Calculated properties

Nb–Si–Zr–O glass (18.5 at.% Nb, 7.9 at.% Si, 3.9 at.% Zr and 69.7 at.% O)
functional: r2SCAN+rVV10
remark: a learned potential made the glass; the cells have voids
vibrational contribution to the entropy at 300 K: 2.20 k_B per atom
zero-point energy: 79.0 meV atom⁻¹

SnNiRe in F-43m, No. 216, on the lattice of MnNiSn
functional: PBEsol+DMFT
electronic specific heat coefficient: 17.292 mJ/(mol K²)

Ni3PtPdCo3 in Fmmm, No. 69
functional: PBEsol+DMFT
electronic specific heat coefficient: 230.08 mJ/(mol K²)

Co4Ni in I4/m
functional: r2SCAN meta-GGA
vibrational entropy at 50 K: 6.5 J/(mol K)
vibrational entropy at 100 K: 35.0 J/(mol K)
vibrational entropy at 200 K: 96.0 J/(mol K)
vibrational entropy at 298 K: 140.5 J/(mol K)
vibrational entropy at 600 K: 224.0 J/(mol K)
vibrational entropy at 1000 K: 286.5 J/(mol K)